Calculated properties

formula	space group	case	theory	result
Ba2ZnBi2	Ibam	-	HSE06+SOC	undoped conductivity over relaxation time (c, 300 K) 4.3 ×10¹⁸ per Ω m s; undoped conductivity over relaxation time (c, 600 K) 6.6 ×10¹⁸ per Ω m s; undoped conductivity over relaxation time (c, 900 K) 9.9 ×10¹⁸ per Ω m s
ordered CaZr0.5Ti0.5GeO5	P-1	electrons in the conduction band	r²SCAN+SOC	highest power factor over relaxation time (300 K) 8.9 ×10¹⁰ W/(m K² s); highest power factor over relaxation time (600 K) 8.7 ×10¹⁰ W/(m K² s); highest power factor over relaxation time (900 K) 8.2 ×10¹⁰ W/(m K² s)